DFT results

r2SCAN+rVV10 run on monoclinic Na3CdSbSe4 (space group P2_1/c) finished: cell volume (Z = 4) = 922.7 Å³, volume per atom = 25.63 Å³
DFT-PBEsol run on MoTlO4 (space group Cmmm) finished: conventional cell volume (Z = 2) = 155.4 Å³
r2SCAN+rVV10 run on orthorhombic Cd4TeSe3 (space group Pmm2) finished: unit cell volume = 238.9 Å³, number of formula units Z = 1, volume per atom = 29.86 Å³
DFT (r2SCAN) run on hcp elemental iron (space group P6_3/mmc) (remark: doubtful) finished: volume of the conventional unit cell (2 atoms) = 19.75 Å³
PBE+D3(BJ) run on monoclinic Bi3AsSb4Se6Te6 (space group Pm) finished: volume of the unit cell (Z = 1) = 580.5 Å³
DFT (r2SCAN) run on Ba2BiTaO6 (space group P4/mmm) finished: unit-cell volume = 158.8 Å³, number of atoms in the cell = 10
DFT-PBEsol run on TiNbAu8Ag2 (space group P4/mmm) finished: cell volume = 201.5 Å³, number of formula units Z = 1, volume per atom = 16.79 Å³
DFT-PBEsol run on MgInPt2Zn2 (space group Imm2) finished: volume of the unit cell = 194.6 Å³, number of atoms in the cell = 12
r2SCAN+rVV10 run on monoclinic C2H2Cl4 (space group P2_1/c) finished: unit cell volume = 270.8 Å³, number of formula units Z = 2
DFT (LDA) run on brucite-type H2CdO2 finished: volume of the unit cell (Z = 1) = 46.02 Å³, volume per atom = 9.204 Å³
DFT (r2SCAN) run on AlB2-type WB2 (space group P6/mmm) finished: cell volume (Z = 1) = 26.26 Å³, volume per atom = 8.752 Å³
DFT-PBEsol run on HfZr2TiO8 (space group P-4m2) finished: volume of the conventional unit cell (12 atoms) = 128.2 Å³
PBE+U run on tetragonal Ba3Co2O6 (space group I4/mmm) finished: cell volume = 347.8 Å³, number of formula units Z = 2
DFT (LDA) run on rhombohedral dimolybdenum nitride (space group R-3m) finished: conventional cell volume (hexagonal axes, Z = 3) = 103.9 Å³
r2SCAN+rVV10 run on monoclinic NbTe4Br (space group C2/c) finished: unit cell volume (Z = 4) = 735.8 Å³
PET-OMAD-S (machine-learned potential) run on CdIn (space group P4/nmm) finished: cell volume (4 atoms) = 93.21 Å³
r2SCAN+rVV10 run on monoclinic K3NaPa2Se6 (space group C2/m) finished: unit cell volume = 719.8 Å³, number of formula units Z = 2, volume per atom = 29.99 Å³
DFT (r2SCAN) run on orthorhombic FeNi14Pd (space group Amm2) finished: volume of the unit cell = 351.0 Å³, number of atoms in the cell = 32
DFT-PBEsol run on orthorhombic Hf2BiSb3 (space group Fmm2) finished: volume of the unit cell (24 atoms) = 568.0 Å³
DFT-PBEsol run on orthorhombic thallium lead triiodide (space group Pnma) finished: conventional cell volume (Z = 4) = 775.0 Å³
DFT-PBEsol run on rhombohedral In3GaAs4 (space group R3m) finished: volume of the conventional unit cell (hexagonal axes, 24 atoms) = 644.7 Å³
DFT-PBE run on rhombohedral NaAgTa2O6 (space group R3) finished: unit-cell volume (hexagonal axes) = 366.4 Å³, number of formula units Z = 3
vdW-DF2 run on orthorhombic CuAgGa4As2Te4 (space group C222) finished: conventional cell volume (24 atoms) = 736.5 Å³
DFT (r2SCAN) run on rhombohedral Sc4PdCu2Ag (space group R-3m) finished: cell volume (hexagonal axes, 24 atoms) = 431.3 Å³